Computed values

K2TlPO4 [Imm2] by r2SCAN -> unit cell volume (16 atoms) 275.5 Å³
orthorhombic Al2CoPt [Pmc2_1] by SevenNet-0 (machine-learned potential) (remark: doubtful: it relaxed to a cell whose proportions differ from the given one's by over 8%) -> unit cell volume 108.2 Å³, number of formula units Z 2
tetragonal Li2LuO4Sc [I-4m2] by r2SCAN -> volume of the unit cell (Z = 2) 175.7 Å³
triclinic IrLi2Se5Te [P-1] by r2SCAN -> conventional cell volume (18 atoms) 405.0 Å³
orthorhombic CaS5Sn4 [Immm] by PET-MAD-S 1.6 (machine-learned potential) -> cell volume (20 atoms) 491.5 Å³, volume per atom 24.58 Å³
orthorhombic LiNbO3 [Pna2_1] by HSE06 -> volume of the conventional unit cell (Z = 4) 215.8 Å³
full-Heusler Co2FeGe by LDA -> unit-cell volume (Z = 4) 174.7 Å³
tetragonal HgSe2Sn [I-42d] by HSE06 -> volume of the unit cell (Z = 4) 540.8 Å³
LaTa3O9 [Pmma] by r2SCAN -> unit-cell volume (52 atoms) 728.5 Å³
trigonal ClFO6P2Te [P3] by HSE06+D3 -> volume of the unit cell 188.2 Å³, number of atoms in the cell 11, volume per atom 17.11 Å³
tetragonal As2Mg2Sr [I4/mmm] by PBEsol+D3(BJ) -> unit cell volume (Z = 2) 226.1 Å³
Cs3Ag2VCl9 [P-3m1] by r2SCAN+U+rVV10 -> cell volume V (Z = 1) 401.4 Å³
monoclinic Au5Cr [C2/m] by r2SCAN -> unit-cell volume 206.5 Å³, number of atoms in the cell 12
WO3 [Pm-3m] by TPSS -> unit cell volume 56.21 Å³, number of atoms in the cell 4, volume per atom 14.05 Å³
cubic AsB [F-43m] by r2SCAN -> conventional cell volume 109.5 Å³, number of formula units Z 4, volume per atom 13.69 Å³
hexagonal Cd3S2Te [P6_3mc] by PBEsol -> conventional cell volume 331.6 Å³, number of formula units Z 2, volume per atom 27.64 Å³
tetragonal Hg2ScSn [P4/mmm] by r2SCAN+rVV10 -> unit-cell volume (Z = 1) 86.72 Å³, volume per atom 21.68 Å³
hexagonal As4BrO6Tl [P6/mmm] by rev-vdW-DF2 -> unit cell volume 222.1 Å³, number of formula units Z 1
orthorhombic Ca3In2Pt2 [Pbcm] by r2SCAN -> conventional cell volume 691.6 Å³, number of atoms in the cell 28
LaPbAlTiO6 [I-4m2] by PBEsol -> unit cell volume (20 atoms) 227.5 Å³
orthorhombic AsIn3NP [Imm2] by PBEsol+D3(BJ) -> volume of the conventional unit cell (12 atoms) 267.7 Å³, volume per atom 22.30 Å³
Sr3HfZrO7 [I4mm] by MACE-MPA-0+D3(BJ) (machine-learned potential) -> volume of the conventional unit cell 358.6 Å³, number of atoms in the cell 24
Ti4MgCd [Cmmm] by PET-MAD-S 1.6 (machine-learned potential) -> volume of the conventional unit cell 220.1 Å³, number of atoms in the cell 12
cubic Hf3Rh [Pm-3n] by MS-B86bl -> unit cell volume (Z = 2) 152.2 Å³
tetragonal AuCu2Zn [P4/mmm] by PET-OMat-S (machine-learned potential) -> unit cell volume (Z = 1) 55.89 Å³
monoclinic AgF4Sc [P2_1/c] by PBEsol -> cell volume V 173.3 Å³, number of formula units Z 2
ScRh2Pt [P4/mmm] by r2SCAN -> cell volume V (4 atoms) 60.32 Å³
tetragonal AgBiIn2 [P4/mmm] by PET-OMat-S (machine-learned potential) -> volume of the unit cell (4 atoms) 105.6 Å³, volume per atom 26.41 Å³
rhombohedral FeMgO2 [R-3m] by PET-OMat-S (machine-learned potential) -> unit cell volume (hexagonal axes, Z = 3) 121.4 Å³, volume per atom 10.12 Å³
cubic GeY [F-43m] by PET-OMAD-S (machine-learned potential) -> unit cell volume (Z = 4) 267.2 Å³
cubic perovskite NaNbO3 by r2SCAN -> conventional cell volume 61.56 Å³, number of formula units Z 1
orthorhombic Al7CuGeSc3 [Pmmm] by r2SCAN -> conventional cell volume (12 atoms) 199.7 Å³